DFT results

Crystal  Method  Result
GaSb, doped with 10^20.45 cm⁻³ Mg, grown at 700 °C with anion share 0.75  Ours   (r2SCAN)  log₁₀(p/cm⁻³) 20.44; log₁₀ of the solute saturation concentration in cm⁻³ 20.07; μ − μ<sub>sat</sub> 0.233 eV
CuI, doped with 10^15.1 cm⁻³ Li, grown at 350 °C with anion share 0.9  VASP (PBEsol with hybrid band edges)  log₁₀(p/cm⁻³) 19.34; acceptor energy level 0.150 eV; log₁₀ of the solute saturation concentration in cm⁻³ 21.44; μ − μ<sub>sat</sub> -0.784 eV
nitrogen-doped Cu<sub>2</sub>O with a dopant concentration of 10^15 cm⁻³, grown at 1100 °C and anion share 0  Ours   (r2SCAN)  log₁₀(p/cm⁻³) 20.52; acceptor energy level 0.160 eV; log10 of the compensating charge density in cm⁻³ 17.31; μ − μ<sub>sat</sub> -0.659 eV
AlAs with 40% GaAs, doped with 10^19.45 cm⁻³ Mg, grown at 900 °C with anion share 0.66 and 10^−1 bar of hydrogen, annealed at 450 °C  VASP (PBEsol)  log₁₀(p/cm⁻³) 19.45; log10 of the compensating charge density in cm⁻³ 15.83; log₁₀ of the solute saturation concentration in cm⁻³ 19.56; μ − μ<sub>sat</sub> -0.0446 eV
WSe<sub>2</sub> with a WS<sub>2</sub> content of 40% and tantalum doping of 10^20.61 cm⁻³, for a growth temperature of 1100 °C and an anion share of 0.6  VASP (PBEsol with hybrid band edges)  log₁₀(p/cm⁻³) 20.61; log₁₀ of the solute saturation concentration in cm⁻³ 20.75; μ − μ<sub>sat</sub> -0.0908 eV
silicon-doped GaSb with a dopant concentration of 10^18.1 cm⁻³, grown at 520 °C and anion share 0.5  VASP (PBEsol with hybrid band edges)  log₁₀(p/cm⁻³) 18.20; acceptor energy level 0.0101 eV; log10 of the compensating charge density in cm⁻³ 14.3; log₁₀ of the solute saturation concentration in cm⁻³ 19.34; μ − μ<sub>sat</sub> -0.375 eV
SnSe, doped with 10^18.93 cm⁻³ Na, grown at 345 °C with anion share 1  Ours   (r2SCAN)  log₁₀(p/cm⁻³) 19.57; acceptor energy level 0.00104 eV; μ − μ<sub>sat</sub> -0.226 eV
silver-doped SnS with a dopant concentration of 10^15 cm⁻³, grown at 500 °C and anion share 1  VASP (PBEsol)  log₁₀(p/cm⁻³) 19.69; acceptor energy level 0.00140 eV; μ − μ<sub>sat</sub> -0.707 eV